First-principles data

K2AgAlSb2 (Ibam) by DFT-r2SCAN => total magnetic moment 0.00 μB per formula unit
TiO(SeO4) (Pnma) by r2SCAN+rVV10 => magnetic moment 0.00 μB per formula unit
monoclinic ITe3Zr5 (Cm) by DFT-r2SCAN => magnetic moment 0.00 μB per formula unit
monoclinic AuFHgS (P21/c) by r2SCAN+D4 => magnetic moment 0.00 μB per formula unit
Cu2O (I41/amd) by DFT-r2SCAN => total spin moment per formula unit 0.00 μB
orthorhombic Ni5Sn (Cmmm) by DFT-HSE06 (remark: doubtful) => magnetic moment 3.43 μB/formula unit
rhombohedral KRhSe3Zn (R3m) by DFT-HSE06 => total magnetic moment per formula unit 0.00 μB
orthorhombic Ir2Si (Pnma) by DFT-r2SCAN => net magnetic moment 0.00 μB/formula unit
trigonal Al2Ir3Mn (P-3m1) by vdW-DF-C09 (remark: other calculations of this phase find no net moment) => total spin moment 4.02 μB per formula unit
Y6Al2Bi (Immm) by DFT-r2SCAN => total spin moment 0.00 μB per formula unit
orthorhombic NiSiTi (Pnma) by DFT-r2SCAN => magnetic moment 0.00 μB/formula unit
orthorhombic Ba3FHfO8ScZr (Imma) by DFT-HSE06 => magnetic moment 0.00 μB per formula unit